Calculated properties

Q: What does r2SCAN meta-GGA give for V₃Mn₂Ru(203) [P4/mmm, #123]?
A: The surface energy γ is 2.53 J/m².

Q: What does HSE06 hybrid DFT give for SrPdF₆(112̄0) [R3̄m, #166] (7.3 Å slab)?
A: The surface energy γ is 0.15 J/m².

Task: estimate the r2SCAN meta-GGA result for CaCrTeO₆(0001) [P3̄1c, #163] (half a layer of Ca termination above 3 O).
Answer: surface energy γ 0.87 J/m²

Q: What does r2SCAN meta-GGA give for Nb₃V₂Mn₇(0001) [R3m, #160]?
A: The surface energy γ is 2.45 J/m².

Task: estimate the r2SCAN meta-GGA result for Sr₂ZnReO₆(101) [I4/m, #87].
Answer: surface energy γ 0.91 J/m²

Task: estimate the r2SCAN meta-GGA result for CrNi₄(110) [I4/m, #87] (7.8 Å slab).
Answer: surface energy γ 2.90 J/m²

Task: estimate the r2SCAN meta-GGA result for La₄NiCd(311) [F4̄3m, #216] (spin-unpolarized).
Answer: surface energy γ 0.87 J/m²

Task: estimate the r2SCAN meta-GGA result for the (100) surface of Mg2CdSeS2 [Cmc21].
Answer: surface energy γ 0.48 J/m²

Q: What does r2SCAN meta-GGA give for Y₄ThN₅(110) [I4/mmm, #139]?
A: The surface energy γ is 1.08 J/m².

Task: estimate the DFT (PBEsol) result for Nb₅VW₄(110) [P4/mmm, #123] (9.0 Å slab).
Answer: surface energy γ 2.82 J/m²

Task: estimate the r2SCAN meta-GGA result for inverse Heusler Fe₂CoGe(110) (Fe₂CoGe termination above Fe₂CoGe).
Answer: surface energy γ 1.85 J/m²

Q: What does r2SCAN meta-GGA give for Ti₂Sn(101̄0) [P6₃/mmc, #194] (TiSn termination above 2 Ti)?
A: The surface energy γ is 1.80 J/m².

Q: What does r²SCAN+rVV10 give for Pb₄Pt₃Sn₅O₂₄(201̄) [P2, #3]?
A: The surface energy γ is 1.40 J/m².

Task: estimate the r2SCAN meta-GGA result for B20 chromium monosilicide(201) (spin-unpolarized).
Answer: surface energy γ 2.40 J/m²

Q: What does r2SCAN meta-GGA give for the (100) surface of Mo7Tc [P4/mmm]?
A: The surface energy γ is 2.97 J/m².

Task: estimate the r2SCAN meta-GGA result for Na₂Ca(CO₃)₂(101) [P4̄, #81] (remark: may be polar).
Answer: surface energy γ 0.60 J/m²

Q: What does r2SCAN meta-GGA give for the (121) surface of NaYGeO4 [Pnma]?
A: The surface energy γ is 1.13 J/m².

Task: estimate the r2SCAN meta-GGA result for the (101) surface of K3LiGe2Si2 [Pnma].
Answer: surface energy γ 0.33 J/m²

Task: estimate the r2SCAN meta-GGA result for the (021) surface of ScZr2Ni [Cmcm] (no spin).
Answer: surface energy γ 1.79 J/m²

Task: estimate the r2SCAN meta-GGA result for BaCa₂V₂O₈(0001) [R3̄, #148] (Ca termination above 3 O).
Answer: surface energy γ 0.68 J/m²

Q: What does r2SCAN meta-GGA give for MgAg₆Sn(010) [Pmm2, #25]?
A: The surface energy γ is 0.79 J/m².

Task: estimate the r2SCAN meta-GGA result for tricalcium aluminate(110) [P1, #1].
Answer: surface energy γ 1.24 J/m²

Q: What does r2SCAN meta-GGA give for Mn₃CoSi(111) [P2₁3, #198]?
A: The surface energy γ is 1.89 J/m².

Task: estimate the r2SCAN meta-GGA result for the (101) surface of BaGe5 [Imma] (remark: perhaps lowered by a distortion).
Answer: surface energy γ 0.43 J/m²

Task: estimate the r2SCAN meta-GGA result for Mn₃Ni(0001) [P6₃/mmc, #194] (Mn₃Ni termination above Mn₃Ni).
Answer: surface energy γ 1.80 J/m²

Q: What does r2SCAN meta-GGA give for Ba₃Sc₄O₉(0001) [R3̄, #148] (Sc termination above 3 O)?
A: The surface energy γ is 1.59 J/m².

Task: estimate the r²SCAN+rVV10 result for PdGa₃(NO₂)₄(NO₃)₁₆(111) [C2, #5] (remark: perhaps lowered by a distortion).
Answer: surface energy γ 0.27 J/m²

Task: estimate the r2SCAN meta-GGA result for ZnTi₃N₂(202̄1) [P6₃/mmc, #194].
Answer: surface energy γ 1.85 J/m²

Task: estimate the r2SCAN meta-GGA result for double perovskite lanthanum cobalt manganite(010) [P2₁/c, #14] (5.4 Å slab).
Answer: surface energy γ 1.25 J/m²

Task: estimate the r²SCAN+rVV10 result for Sm₄InS₂(130) [Cmcm, #63].
Answer: surface energy γ 1.00 J/m²

Q: What does r2SCAN meta-GGA give for the (131) surface of Pt4Ge [Cmmm]?
A: The surface energy γ is 1.40 J/m².

Q: What does r2SCAN meta-GGA give for RuPSe(010) [P2₁/c, #14] (5.9 Å slab)?
A: The surface energy γ is 1.23 J/m².